First-principles data

Au1 Sb1 Yb1 (No. 186); r²SCAN; real part of the dielectric constant at a wavelength of 633 nm 15; imaginary part of the dielectric function at 633 nm 14
TmPtAl (Pnma); r²SCAN; real part of the dielectric constant at a wavelength of 633 nm -3.0; imaginary part of the dielectric function at 633 nm 16
B6 Hf2 Y1 (No. 191); r²SCAN; real part of the dielectric constant at a wavelength of 633 nm 9.2; imaginary part of the dielectric function at 633 nm 14
Au1 Cu1 La2 (No. 31); r²SCAN; real part of the dielectric constant at a wavelength of 633 nm -8.6; imaginary part of the dielectric function at 633 nm 13